Computed values

- tetragonal Sr<sub>3</sub>ScIn<sub>4</sub> (P4/mmm): r2SCAN meta-GGA free-carrier plasma frequency 4.13 eV, square root of the mean-square Fermi velocity 5.83 ×10⁵ m/s, resistivity–mean free path product (ρλ) 18.7 ×10⁻¹⁶ Ω m², smallest intraband plasma frequency 3.31 eV, maximum plasma frequency 4.48 eV, resistivity–mean free path product along the best axis 16.4 ×10⁻¹⁶ Ω m²
- orthorhombic Y<sub>2</sub>HfIr<sub>2</sub>In<sub>3</sub> (Amm2): r2SCAN meta-GGA free-carrier plasma frequency 3.56 eV, square root of the mean-square Fermi velocity 4.72 ×10⁵ m/s, resistivity–mean free path product (ρλ) 20.1 ×10⁻¹⁶ Ω m², smallest intraband plasma frequency 2.73 eV, maximum plasma frequency 4.71 eV, resistivity–mean free path product along the best axis 12.9 ×10⁻¹⁶ Ω m²
- orthorhombic LaY<sub>6</sub>Ni<sub>3</sub> (Cmc2<sub>1</sub>): r2SCAN meta-GGA free-carrier plasma frequency 1.03 eV, square root of the mean-square Fermi velocity 1.12 ×10⁵ m/s, resistivity–mean free path product (ρλ) 57.5 ×10⁻¹⁶ Ω m², smallest intraband plasma frequency 0.93 eV, maximum plasma frequency 1.12 eV, resistivity–mean free path product along the best axis 53.4 ×10⁻¹⁶ Ω m²
- orthorhombic YRhIn<sub>2</sub> (Cmcm): r2SCAN meta-GGA free-carrier plasma frequency 4.38 eV, square root of the mean-square Fermi velocity 5.38 ×10⁵ m/s, resistivity–mean free path product (ρλ) 14.6 ×10⁻¹⁶ Ω m², smallest intraband plasma frequency 4.12 eV, maximum plasma frequency 4.72 eV, resistivity–mean free path product along the best axis 12.2 ×10⁻¹⁶ Ω m²
- orthorhombic CaRh<sub>2</sub>Al<sub>3</sub> (Cmcm): r2SCAN meta-GGA free-carrier plasma frequency 3.67 eV, square root of the mean-square Fermi velocity 5.02 ×10⁵ m/s, resistivity–mean free path product (ρλ) 19.9 ×10⁻¹⁶ Ω m², smallest intraband plasma frequency 3.15 eV, maximum plasma frequency 4.05 eV, resistivity–mean free path product along the best axis 16.3 ×10⁻¹⁶ Ω m²
- rhombohedral V<sub>2</sub>RhC (R3m): r2SCAN meta-GGA free-carrier plasma frequency 4.09 eV, square root of the mean-square Fermi velocity 3.28 ×10⁵ m/s, resistivity–mean free path product (ρλ) 11.3 ×10⁻¹⁶ Ω m², smallest intraband plasma frequency 2.59 eV, maximum plasma frequency 4.67 eV, resistivity–mean free path product along the best axis 8.94 ×10⁻¹⁶ Ω m²
- Ca2Ag9Zn3 (C222): r2SCAN meta-GGA free-carrier plasma frequency 5.17 eV, square root of the mean-square Fermi velocity 7.42 ×10⁵ m/s, resistivity–mean free path product (ρλ) 15.1 ×10⁻¹⁶ Ω m², smallest intraband plasma frequency 4.99 eV, maximum plasma frequency 5.41 eV, resistivity–mean free path product along the best axis 14.0 ×10⁻¹⁶ Ω m²
- tetragonal Sc<sub>2</sub>IrCu (P4/mmm): r2SCAN meta-GGA free-carrier plasma frequency 5.27 eV, square root of the mean-square Fermi velocity 5.79 ×10⁵ m/s, resistivity–mean free path product (ρλ) 10.4 ×10⁻¹⁶ Ω m², smallest intraband plasma frequency 4.45 eV, maximum plasma frequency 5.64 eV, resistivity–mean free path product along the best axis 9.06 ×10⁻¹⁶ Ω m²
- orthorhombic Cu<sub>8</sub>Au<sub>4</sub>In (Pmm2): r2SCAN meta-GGA free-carrier plasma frequency 6.46 eV, square root of the mean-square Fermi velocity 8.78 ×10⁵ m/s, resistivity–mean free path product (ρλ) 10.8 ×10⁻¹⁶ Ω m², smallest intraband plasma frequency 5.47 eV, maximum plasma frequency 7.09 eV, resistivity–mean free path product along the best axis 8.46 ×10⁻¹⁶ Ω m²
- tetragonal LaZnSi (I-4m2): r2SCAN meta-GGA free-carrier plasma frequency 2.94 eV, square root of the mean-square Fermi velocity 4.10 ×10⁵ m/s, resistivity–mean free path product (ρλ) 24.7 ×10⁻¹⁶ Ω m², smallest intraband plasma frequency 2.89 eV, maximum plasma frequency 3.05 eV, resistivity–mean free path product along the best axis 23.3 ×10⁻¹⁶ Ω m²
- HfZrCo2H6 (Amm2): r2SCAN meta-GGA free-carrier plasma frequency 2.31 eV, square root of the mean-square Fermi velocity 2.47 ×10⁵ m/s, resistivity–mean free path product (ρλ) 24.7 ×10⁻¹⁶ Ω m², smallest intraband plasma frequency 1.62 eV, maximum plasma frequency 2.62 eV, resistivity–mean free path product along the best axis 19.4 ×10⁻¹⁶ Ω m²
- SrPdGa3 (I4mm): r2SCAN meta-GGA free-carrier plasma frequency 5.78 eV, square root of the mean-square Fermi velocity 8.32 ×10⁵ m/s, resistivity–mean free path product (ρλ) 12.6 ×10⁻¹⁶ Ω m², smallest intraband plasma frequency 5.23 eV, maximum plasma frequency 6.04 eV, resistivity–mean free path product along the best axis 11.3 ×10⁻¹⁶ Ω m²
- tetragonal V<sub>2</sub>ZnGa (P4/mmm): r2SCAN meta-GGA free-carrier plasma frequency 3.95 eV, square root of the mean-square Fermi velocity 4.98 ×10⁵ m/s, resistivity–mean free path product (ρλ) 16.4 ×10⁻¹⁶ Ω m², smallest intraband plasma frequency 3.87 eV, maximum plasma frequency 4.10 eV, resistivity–mean free path product along the best axis 14.1 ×10⁻¹⁶ Ω m²
- monoclinic Sc<sub>2</sub>Ru<sub>3</sub>Al<sub>2</sub> (C2/m): r2SCAN meta-GGA free-carrier plasma frequency 2.10 eV, square root of the mean-square Fermi velocity 3.50 ×10⁵ m/s, resistivity–mean free path product (ρλ) 41.2 ×10⁻¹⁶ Ω m², smallest intraband plasma frequency 1.72 eV, maximum plasma frequency 2.33 eV, resistivity–mean free path product along the best axis 34.3 ×10⁻¹⁶ Ω m²
- hexagonal BaVSe3 (P63/mmc): r2SCAN meta-GGA free-carrier plasma frequency 1.65 eV, square root of the mean-square Fermi velocity 2.24 ×10⁵ m/s, resistivity–mean free path product (ρλ) 46.9 ×10⁻¹⁶ Ω m², smallest intraband plasma frequency 1.64 eV, maximum plasma frequency 1.69 eV, resistivity–mean free path product along the best axis 37.4 ×10⁻¹⁶ Ω m²
- tetragonal CaFeP (P4/nmm): r2SCAN+rVV10 free-carrier plasma frequency 1.26 eV, square root of the mean-square Fermi velocity 3.25 ×10⁵ m/s, resistivity–mean free path product (ρλ) 115 ×10⁻¹⁶ Ω m², smallest intraband plasma frequency 0.30 eV, maximum plasma frequency 1.52 eV, resistivity–mean free path product along the best axis 80.2 ×10⁻¹⁶ Ω m²